Calculated properties

| Formula | Symmetry | Case | Theory | Calculated smallest direct gap [eV] |
|---|---|---|---|---|
| monoclinic yttrium scandium aluminum nitride (YScAl2N4) | #12 | +3% (001) biaxial strain | LMBJ | 2.411 |
| monoclinic barium silver gold oxide (Ba2AgAuO4) | #12 | cell parameters taken from Sr2AgAuO4 | HSE | 2.942 |